pyrite-type RhSe2 (#205); RPBE; formation enthalpy -0.3 eV per atom